Simulation summary

r2SCAN+rVV10 predicts that Rb2Pu2HfSe6 [C2/m] has a site moments (Pu) of 4.81 μB.
r2SCAN+U predicts that V2F7 [C2/c, no. 15] has an elastic constant (C46) of 0.9 GPa.
r2SCAN+U and HSE06 gives Fe2Se3O9 [P63/m, no. 176] a highest polar longitudinal frequency of 921 cm-1.
r²SCAN predicts that RhBiS [P213, no. 198] (at 300 K) has a lattice thermal conductivity of 22 W/(m K), an isotopically pure lattice thermal conductivity of 22 W/(m K), a lattice thermal conductivity in 100 nm grains of 6.1 W/(m K), a lattice thermal diffusivity of 11 mm²/s, an isochoric heat capacity of 1.95 MJ/(m³ K) and a heat capacity weighted anharmonic linewidth percent of frequency of 0.55.
r²SCAN gives ScTi3Rh4 [P4/mmm] a unscreened plasma energy of free electrons of 4.99 eV, a least unscreened plasma energy over polarisations of 4.31 eV, a lowest plasmon of 11.59 eV, a sunlight absorbed by an opaque piece of 43 %, a daylight through a 10 nm film of 30 % and a width of hyperbolic range of 0.00 eV.
r2SCAN+rVV10 predicts that WMo3Te2Se6 [P-6m2] has a mean Bader basin volume (W) of 14.6 Å³, a mean Bader basin volume (Mo) of 14.5 Å³, a mean Bader basin volume (Te) of 27.9 Å³ and a mean Bader basin volume (Se) of 24.6 Å³.
r2SCAN shifted to the HSE06 gap predicts that Li2WO6Te [P21/c, no. 14] has a refractive index at long wavelengths of 2.03, an electronic permittivity of 4.12, a refractive index at 589 nm of 2.08, a birefringence at long wavelengths of 0.146, a birefringence at 589 nm of 0.166 and a Abbe number of 28.
r²SCAN predicts that GaMn5 [Cmmm, no. 65] has a net moment of 0.00 μB per atom.
rVV10 predicts that GaInSSe2 [R3m, no. 160] (remark: without LO-TO splitting) has a top optical phonon of 370 cm⁻¹.
GGA-PBEsol gives NiAs-type MgTe [P63/mmc, no. 194] (+1% biaxial strain in the (0001) plane) an energy relative to the unstrained cell of 1.617 meV/atom and a mean in-plane stress, positive in tension of 0.991 GPa.
r2SCAN shifted to the HSE06 gap predicts that MgRb2O2 [Ibam, no. 72] has a refractive index at 589 nm (along a) of 1.73, a refractive index at 589 nm (along b) of 1.71 and a refractive index at 589 nm (along c) of 1.72.
r²SCAN predicts that a BiPd6La(001) slab [P4/mmm, no. 123] (terminated by a half layer of PdBi, with 2 Pd beneath) has a work function of 4.24 eV.